DFT results

According to HSE06 hybrid DFT, As9F [R3] has a calculated Eg of 2.16 eV.
At the r2SCAN meta-GGA level, Ni2Mg2Sr [I4/mmm] shows a Drude plasma energy ħΩ_p of 4.38 eV, an RMS Fermi velocity of 5.31 ×10⁵ m/s, a ρλ of 14.4 ×10⁻¹⁶ Ω m², an ωp,min of 3.83 eV, a Drude plasma energy (maximum over directions) of 5.31 eV and a product of bulk resistivity and mean free path (ρ0λ) along the optimal axis of 9.25 ×10⁻¹⁶ Ω m².
According to r2SCAN meta-GGA, Tm2Cu2In [P4/mbm] has a NN Cu–Cu separation of 2.53 Å, a minimum thulium–copper bond distance d_min of 2.84 Å and a minimum copper–indium bond distance d_min of 2.94 Å.
According to DFT (PBEsol), Pt4Cd3Al [I4/mmm] has a bulk modulus of 177 GPa.
According to r2SCAN meta-GGA, PdCe2Si3 [P6/mmm] has a principal component of the electric field gradient at the palladium site of 12.2 ×10²¹ V/m², a η of the EFG at Pd of 0.00, a Pd quadrupolar coupling magnitude of 194 MHz, a highest NQR transition frequency for Pd of 58.3 MHz, a principal component of the electric field gradient at the silicon site of 2.01 ×10²¹ V/m² and a η of the EFG at Si of 0.07.
According to r²SCAN+rVV10 shifted to the HSE06 gap, CdTl2Br2F2 [I4/mmm] has an ordinary refractive index at 589 nm of 2.15 and a refractive index at 589 nm for light polarized along c of 2.13.
At the r2SCAN meta-GGA level, GaIrTiMg [F-43m] shows a wavelength of the dip in reflectivity of 520 nm and a reflectance at the dip of 42 %.
At the r2SCAN meta-GGA level, Ir2MgSi2 [I4/mmm] shows a NN Si–Si separation of 2.32 Å, a minimum iridium–silicon bond distance d_min of 2.37 Å and a minimum magnesium–silicon bond distance d_min of 3.10 Å.